DFT results

At the r2SCAN+U level, mariinskite (beryllium chromite) shows a free path beyond which half of the heat is carried at 300 K by the Boltzmann equation in r2SCAN+U of 139.7 nm and a share of the heat-carrying phonons' scattering that is by four-phonon collisions at 300 K by the Boltzmann equation in r2SCAN+U of 1.0 %.